{"compound": "Ba4SrBi3O12", "space_group": "Im-3m", "method": "r²SCAN", "reflectance (λ = 450 nm) [%]": 21, "reflectance (λ = 550 nm) [%]": 15, "reflectance (λ = 633 nm) [%]": 13, "reflectance (λ = 650 nm) [%]": 13}
{"compound": "orthorhombic calcium zirconium oxide", "system": "O vacancy (V_{O}), multiplicity 4, Wyckoff letter c, fractional position 0.46, 0.25, 0.61", "method": "DD-RSH-CAM", "remark": "further charges may be stable", "no-phonon line energy for hole trapping by the defect in charge state +1 [eV]": 4.54, "Franck–Condon relaxation energy on hole trapping by the +1 charge state [eV]": 1.11, "mean phonon energy Eph for capture of a hole by the +1 charge state [meV]": 58, "lower bound on the Huang–Rhys factor S for hole capture in charge state +1": 19.0, "classical nonradiative hole-trapping barrier (defect charge +1 before capture) [eV]": 2.66, "luminescence band maximum for radiative capture of a hole by the defect with charge +1 [eV]": 3.43}
{"compound": "Be2Ge2SbP3", "space_group": "C2", "method": "HSE06", "calculated direct band gap [eV]": 1.43, "calculated band gap including spin-orbit coupling [eV]": 1.00}
{"compound": "Sc2PdSi3", "space_group": "Fmmm", "method": "r²SCAN", "cell volume per atom [Å^3/atom]": 17}
{"compound": "Si3N4", "system": "B migration by the interstitial mechanism, β-phase, charge +1", "method": "HSE06", "remark": "this method missed its lab check", "Em along [0 0 1] [eV]": 1.11}
{"compound": "strontium borohydride", "space_group": "Pbcn", "method": "r²SCAN", "calculated direct band gap [eV]": 6.45}
{"compound": "CaMoB4", "space_group": "P6/mmm", "method": "r²SCAN", "Ca 3d PDOS at EF (states/eV/Ca atom)": 0.15, "Mo 4d PDOS at EF (states/eV/Mo atom)": 0.54, "B 2p PDOS at EF (states/eV/B atom)": 0.10}
{"compound": "Co2SbAs", "space_group": "Pmmn", "method": "r²SCAN", "remark": "metallic, and in good metals electrons carry most of the heat", "K/G": 1.71, "P-wave velocity VP [km s⁻¹]": 5.08, "shear-wave speed cs [km s⁻¹]": 2.91, "Debye sound velocity vD [km s⁻¹]": 3.24, "θ_Debye [K]": 390, "minimum lattice contribution to the thermal conductivity [W/m-K]": 0.99}
{"compound": "La2ZnSe4", "space_group": "Fd-3m", "method": "r2SCAN+rVV10", "La phonon band center [cm^-1]": 108, "Zn phonon band center [cm^-1]": 117, "Se phonon band center [cm^-1]": 122}
{"compound": "Sc3PdGa5", "space_group": "P-62m", "method": "r²SCAN", "unscreened free-electron (Drude) plasma energy [eV]": 2.60, "minimum principal-axis bare plasma energy ħω_p,min [eV]": 2.35, "energy of the lowest-lying plasmon [eV]": 14.69, "solar-weighted absorptance of an optically thick sample [%]": 46, "visible transmittance T_vis at a film thickness of 10 nm [%]": 18, "hyperbolic window width [eV]": 0.00}
{"compound": "GaAlSbAs", "space_group": "R3m", "system": "at 300 kelvin", "method": "r2SCAN+rVV10", "κ_lat [W/m-K]": 28, "isotopically pure lattice thermal conductivity [W/m-K]": 29, "lattice thermal conductivity at a grain size of 100 nm [W/m-K]": 11, "lattice thermal diffusivity [mm²/s]": 19, "CV [MJ/(m³ K)]": 1.47, "heat-capacity-weighted anharmonic phonon linewidth as a percentage of frequency": 0.41}
{"compound": "TmCo2B2C", "space_group": "I4/mmm", "system": "(101) surface, ending in half a plane of Tm over Co", "method": "r²SCAN", "remark": "4f moments left out", "local magnetic moment of the topmost Co atoms [Bohr magnetons]": 1.42}
{"compound": "PbNdInCl6", "space_group": "P-31c", "method": "r2SCAN+rVV10", "energy spacing of the two uppermost valence bands [eV]": 0.00}
{"compound": "Ba2MgO2Cl2", "space_group": "I4/mmm", "method": "r²SCAN", "cell volume per atom [Å^3/atom]": 20}
{"compound": "NdEr3S6", "space_group": "P21/m", "system": "at 300 kelvin", "method": "r²SCAN", "median MFP of heat-carrying phonons [nm]": 39, "v_median of heat-carrying phonons [km s⁻¹]": 2.2, "median lifetime of the phonons responsible for heat conduction [ps]": 18}
{"compound": "beta-gallium(III) oxide", "space_group": "C2/m", "system": "N–Zn complex (N_{O}–Zn_{Ga})", "method": "PBE0", "(2+/3+) charge transition level above the VBM [eV]": 1.66, "(−/0) charge transition level above the VBM [eV]": 2.56, "(2−/−) charge transition level above the VBM [eV]": 3.53}
{"compound": "CuYGe", "space_group": "P63mc", "method": "GGA-PBEsol", "lowest ω_opt(Γ) (< 0 if imaginary) [cm^-1]": 89.10}
{"compound": "Ba2CaCu2", "space_group": "P4/mbm", "method": "r²SCAN", "first-neighbor distance r(Cu–Cu) [Å]": 2.51, "shortest Ba–Cu bond length [Å]": 3.38, "shortest Ca–Cu bond length [Å]": 3.46}
{"compound": "Mg2RuH6", "space_group": "Fm-3m", "method": "r²SCAN", "K/G": 1.42, "P-wave velocity VP [km s⁻¹]": 6.63, "shear-wave speed cs [km s⁻¹]": 4.00, "Debye sound velocity vD [km s⁻¹]": 4.42, "θ_Debye [K]": 658, "minimum lattice contribution to the thermal conductivity [W/m-K]": 2.0}
{"compound": "Sr6SeS5", "space_group": "C2/m", "system": "N on Se's site, in the growth that favours it most", "method": "r2SCAN+rVV10 with HSE06 band edges", "energy of formation for net charge +1 with the electron chemical potential at the VBM [eV]": 0.79, "energy of formation for net charge 0 with the electron chemical potential at the VBM [eV]": 1.43, "energy of formation for net charge -1 with the electron chemical potential at the VBM [eV]": 3.13}
{"compound": "spinel zirconium(IV) nitride", "system": "p-type carriers", "method": "HSE06 with spin–orbit coupling", "maximum S²σ/τ at 300 K [×10¹⁰ W/(m K² s)]": 26, "maximum S²σ/τ at 600 K [×10¹⁰ W/(m K² s)]": 76, "maximum S²σ/τ at 900 K [×10¹⁰ W/(m K² s)]": 110}
{"compound": "yttrium trifluoride", "space_group": "Cmcm", "method": "r²SCAN", "band-gap shift per unit pressure [meV/GPa]": 24.0, "calculated slope of Eg versus the natural logarithm of volume [eV]": -2.78, "calculated derivative of the smallest direct gap with respect to ln V [eV]": -4.34, "bulk modulus B [GPa]": 116}
{"compound": "CaYAgTe3", "space_group": "Pnma", "system": "at 300 kelvin", "method": "r2SCAN+rVV10", "κ_lat [W/m-K]": 1.3, "isotopically pure lattice thermal conductivity [W/m-K]": 1.3, "lattice thermal conductivity at a grain size of 100 nm [W/m-K]": 0.92, "lattice thermal diffusivity [mm²/s]": 0.98, "CV [MJ/(m³ K)]": 1.36, "heat-capacity-weighted anharmonic phonon linewidth as a percentage of frequency": 3.5}
{"compound": "HfNb2Pd5Pt4", "space_group": "I4/mmm", "method": "r²SCAN", "wavelength of the reflectance dip [nm]": 630, "R_min at the reflectivity dip [%]": 51}